First-principles data

[DFT-HSE06] bixbyite indium sesquioxide in Ia-3, nearest-neighbor C_O–Ti_In pair (remark: the host may rearrange around C_O–Ti_In(+5); C_O–Ti_In(+5) may not be converged; the host may rearrange around C_O(+4)): pair binding energy ((C_O–Ti_In)⁵⁺ formed from C_O⁴⁺ + Ti_In¹⁺, positive means attraction) = -0.64 eV
[DFT-HSE06] SnGe4C in I-4m2, Ga_Ge defect (next to 2 Ge and 2 Sn), 1 out of 20: N(E) within ~0.4 eV of E_F = 0.110 states/eV per atom
[DFT-r2SCAN] LaIrPdSi2 in I-4m2: per-atom electron population of the occupied La(5d) states = 2.3, La 5d-band center vs. E_F (occupied states) = -2.93 eV, per-atom electron population of the occupied La(4f) states = 0.2, La 4f-band center vs. E_F (occupied states) = -2.37 eV, per-atom electron population of the occupied Ir(5d) states = 8.1, Ir 5d-band center vs. E_F (occupied states) = -3.34 eV
[TM] Ba2ZnH6 in P-3m1: theoretical min. direct gap = 1.926 eV
[DFT-PBEsol] TaVPd in P4mm, 1/1 SL: N(E) within ~0.4 eV of E_F = 0.928 states/eV per atom
[r2SCAN+rVV10] C4H7N9 in P21/c: ΔH_f = 0.08 eV per atom
[r2SCAN+U] Sr4CrRe2O12 in R-3m: Drude plasma frequency = 1.21 eV, root-mean-square Fermi velocity = 1.91 ×10⁵ m/s, resistivity–mean free path product (ρλ) = 67.4 ×10⁻¹⁶ Ω m², plasma frequency along the direction where it is lowest = 0.83 eV, plasma frequency along the direction where it is highest = 1.36 eV, ρ_0λ along the best axis = 55.0 ×10⁻¹⁶ Ω m²
[DFT-r2SCAN] spinel germanium(IV) nitride: root-mean-square displacement of Ge along one axis at 298 K = 0.050 Å, root-mean-square displacement of N along one axis at 298 K = 0.056 Å
[DFT-r2SCAN] Ni4SnSiO8 in F-43m: theoretical band-gap energy = 1.89 eV
[r2SCAN+U] FePaOsO6 in C2/c: net magnetization = 0.11 μ_B/atom
[DFT-r2SCAN] Ca3Rh2H in C2/c: Ca 3d projected DOS at the Fermi level (states/eV per Ca atom) = 0.15, Rh 4d projected DOS at the Fermi level (states/eV per Rh atom) = 0.18, H 1s projected DOS at the Fermi level (states/eV per H atom) = 0.008
[DFT-HSE06] Ba2MgBi2 in Cmc21, vanadium incorporated on the magnesium sublattice: (0/1-) charge transition level above the VBM = 0.95 eV, (0/1-) charge transition level below the CBM = 0.00 eV
[BEEF-vdW] CaMn2O3 in Cmmm, keeping the CaCu2O3 lattice: N(E) within ~0.2 eV of E_F = 0.355 states/eV per atom, spin polarization near the Fermi level = -46.53 %, maximum site-projected spin moment = 3.185 Bohr magnetons
[r2SCAN+U shifted to the HSE06 gap] Li4NiPdO6 in C2: long-wavelength refractive index = 2.49, electronic contribution to the dielectric constant = 6.20, index of refraction n for 589 nm light = 2.69, long-wavelength birefringence = 0.209, birefringence Δn at 589 nm = 0.258, Abbe number (ν_d) = 8.5
[DFT-r2SCAN] YCuBN in P4/nmm: reflectance (λ = 450 nm) = 23 %, reflectance (λ = 550 nm) = 38 %, reflectance (λ = 633 nm) = 57 %, reflectance (λ = 650 nm) = 60 %
[DFT-r2SCAN] La11Mn3C18 in R-3: stiffness coefficient c15 = 0.8 GPa
[r2SCAN+rVV10] C2H4N8O2Zn in C2/c: effective hole mass along a direction tilted 17° from the c axis = 11 m0, hole effective mass at 17° from the a* axis = 17 m0
[DFT-r2SCAN] Hf2(CN2)N2(01-11) surface in P-3m1: VBM depth below vacuum = 5.74 eV
[HSE06 + SOC] tetragonal CaTiO3 in I4/mcm, holes: Seebeck coefficient (1e+18 cm⁻³ doping, 600 K) = 812 uV/K, Seebeck coefficient (1e+19 cm⁻³ doping, 600 K) = 614 uV/K, Seebeck coefficient (1e+20 cm⁻³ doping, 600 K) = 416 uV/K, Seebeck coefficient (1e+21 cm⁻³ doping, 600 K) = 222 uV/K
[r2SCAN+U] V2O3 in P1: minimum vanadium–oxygen bond distance d_min = 1.90 Å
[r2SCAN with HSE06 band edges] TeO3 in R-3c, C on O's site, in equilibrium with the phases into which the crystal would decompose (remark: further charges may be stable): formation energy ΔE_f with the Fermi level at the center of the bandgap = 4.68 eV
[DFT-r2SCAN] Hg2ZnS3 in Cmc21: electronic contribution to the dielectric constant = 7.67, phonon contribution to the static permittivity = 7.90, n = 2.77, double refraction = 0.027, sub-bandgap reflectance = 0.220, high-frequency polarizability α_∞ = 23.3 Å³ per formula unit
[r2SCAN+rVV10] CuGaS2(101) (I-42d) covered by BiScO3(010) (Cc): W_sep = 1.16 J m⁻², minimum distance across the interface d_min = 1.83 Å
[DFT-r2SCAN] CaPtAl in Pnma: ε_1 at 633 nm = -6.3, ε_2 at 633 nm = 13
[DFT-HSE06] ordered NiTeBr0.5Cl0.5 in Pmm2: size of the largest magnetic moment inside any nickel atomic sphere = 1.22 Bohr magnetons
[BEEF-vdW] ordered LaP0.5As0.5 in Imma (remark: doubtful: it includes the strain energy of another functional's geometry): ΔE relative to the R-3m configuration = 3.241 meV/atom
[r2SCAN+rVV10] KZr8Ge8Sb4Te4 in Cmmm: theoretical density = 6.58 g/cm3, E_compound − E_competing phases = -3 meV/atom, cohesive energy per atom = 4.93 eV per atom, density of states at the Fermi level = 0.24 per eV per atom
[DFT-HSE06] Na2InRhCl6 in R3, keeping the Na2LiRhCl6 lattice: avg. NN distance r_NN = 2.574 Å, mean In-site bond distance (CN = 6) = 2.525 Å
[r2SCAN+D3(BJ)] yttrium scandate in Imma: theoretical min. direct gap = 4.237 eV
[DFT-HSE06] BiCuS2(001) surface in Pnma, S-terminated, with Cu beneath, from the bulk band edges: E_vac − E_CBM = 4.60 eV
[r2SCAN+rVV10] K5BaNbAs4 in Cc: mean Bader atomic volume of potassium = 23.9 Å³, mean Bader atomic volume of barium = 30.7 Å³, mean Bader atomic volume of niobium = 17.4 Å³, mean Bader atomic volume of arsenic = 48.4 Å³
[rVV10] TlGeF2Br in P21/m, sheet, 2 layers (remark: doubtful: differences from other cells or methods may come from unequal k-meshes, smearings or other settings): cleavage energy E_cl = 0.38 J m⁻²